Simulation summary

Within r2SCAN + spin-orbit coupling, C13H10N2O3 (space group P-1) is found to have a bandgap (r2SCAN, SOC included) of 1.94 eV.
CeRb3F7 (space group Cm) was studied in r2SCAN + spin-orbit coupling, where its bandgap (r2SCAN, SOC included) equals 3.23 eV.
Experimentally, BiTaO4 (phase not stated) has a band gap of 2.6 eV. BiTaO4 (bismuth tantalate) (space group Cm) was studied in r2SCAN + spin-orbit coupling, where its bandgap (r2SCAN, SOC included) equals 3.06 eV.
Within r2SCAN + spin-orbit coupling, HfSc3Li3S8 (space group R-3m) is found to have a bandgap (r2SCAN, SOC included) of 1.67 eV.
Cs2TeBr2F4 (space group I4/mmm) was studied in r2SCAN + spin-orbit coupling, where its bandgap (r2SCAN, SOC included) equals 2.61 eV.
MgBeSi2As4 (space group I-4) was studied in r2SCAN + spin-orbit coupling, where its bandgap (r2SCAN, SOC included) equals 1.38 eV.